[r²SCAN+rVV10] Tl3ErSb2S6 in C2/m, monoclinic: enthalpy of formation = -0.8 eV atom⁻¹
[HSE06] Bi2MgHfO6 (bismuth magnesium hafnium oxide) in P2_1/c, monoclinic, Mg 2p3/2 core level: EB referred to the valence-band maximum (VBM) = 47.61 eV